DFT results

With r²SCAN with HSE06 band edges, we obtain for a copper vacancy (VCu) in 3R-CuLaO₂ (in the growth that favours it most) (remark: further charges may be stable) a defect formation energy at the valence band maximum (q = 0) of 2.02 eV and a defect formation energy at the valence band maximum (q = -1) of 2.73 eV.